compound  space group  functional  result
tetragonal Co3Ga16Y4  P4/mmm, #123  GGA-PBE  unit cell volume 405.5 Å³; number of atoms in the cell 23
ferruccite (sodium fluoroborate)  Cmcm, #63  GGA-PBEsol  unit cell volume 288.9 Å³; number of atoms in the cell 24
tetragonal C4HfVW2  I4/mmm, #139  r2SCAN meta-GGA  unit cell volume 167.9 Å³; number of formula units Z 2
hexagonal MgTe2Zr  P63/mmc, #194  GGA-PBEsol  unit-cell volume (Z = 2) 197.4 Å³